Computed values

Sr<sub>3</sub>Ce<sub>2</sub>ThAs<sub>6</sub> [C2/m] was studied in r2SCAN+rVV10, where its mean Bader basin volume (Sr) equals 19.9 Å³, its mean Bader basin volume (Ce) equals 20.8 Å³, its mean Bader basin volume (Th) equals 23.3 Å³ and its mean Bader basin volume (As) equals 36.6 Å³.